MgZn2MnTe4 in I-42m, no. 121
functional: r2SCAN+rVV10
net moment per formula unit: 0.00 μB

TaPd2Ge3 in Cmcm, no. 63
functional: r2SCAN
net moment per formula unit: 0.00 μB

FeCoP in P-62m
functional: PBE
net moment per formula unit: 2.11 μB

Gd3LuTa12O36 in Cm, no. 8
functional: r2SCAN
remark: the magnetic order is undecided
net moment per formula unit: 7.00 μB

CdMnSe2 in Pm, no. 6
functional: AM05
net moment per formula unit: 0.00 μB

C15 LaRu2 in Fd-3m
functional: HSEsol
net moment per formula unit: 0.46 μB

Ti3Rh2Cd3 in P-62m, no. 189
functional: r2SCAN
remark: the magnetic order is undecided
net moment per formula unit: 0.00 μB

BaYThSnNS in P4/nmm, no. 129
functional: r2SCAN+rVV10
net moment per formula unit: 0.00 μB

Mg5SeS4 in R-3m, no. 166
functional: r2SCANh
net moment per formula unit: 0.00 μB

SrCa3Ni4 in P3m1
functional: HISS
remark: another spin order may be lower
net moment per formula unit: 1.12 μB

A15 Nb3Ge in Pm-3n
functional: r2SCAN
remark: the magnetic order is undecided
net moment per formula unit: 0.51 μB

CaI2·2H2O in C2/m, no. 12
functional: rev-vdW-DF2
net moment per formula unit: 0.00 μB

TiNbRhH2 in P4/nmm, no. 129
functional: r2SCAN
remark: the magnetic order is undecided
net moment per formula unit: 0.00 μB

(C4H8O2)(Br2) in C2/m, no. 12
functional: vdW-DF2
net moment per formula unit: 0.00 μB

MoCuAl2 in P4/mmm
functional: PBEsol
net moment per formula unit: 0.25 μB

FeAl2Cd4 in C2/m, no. 12
functional: LAK
remark: another spin order may be lower
net moment per formula unit: 2.06 μB

Zr4Ti3Mn5V4 in I4mm, no. 107
functional: PBEsol
net moment per formula unit: 0.25 μB

LaSc26Bi13 in P4mm, no. 99
functional: r2SCAN+rVV10
remark: the magnetic order is undecided
net moment per formula unit: 4.42 μB

hydrophilite (CaCl2)
functional: r2SCAN
net moment per formula unit: 0.00 μB

K4Pa3USe8 in R-3m, no. 166
functional: r2SCAN+rVV10
net moment per formula unit: 0.00 μB

Zr2GeN4 in P42/nmc, no. 137
functional: r2SCAN
net moment per formula unit: 0.00 μB

FeInI4Br in P1, no. 1
functional: r2SCAN+U
net moment per formula unit: 0.00 μB

CrSnO4 in Cmmm, no. 65
functional: HSEsol
net moment per formula unit: 2.00 μB

LaHf2TaO8 in P2
functional: r2SCAN
net moment per formula unit: 0.00 μB